r2SCAN+U run on Hg2MoF5 (space group C2/m) finished: Mo spin moment magnitude (with SOC) = 1.14 μ_B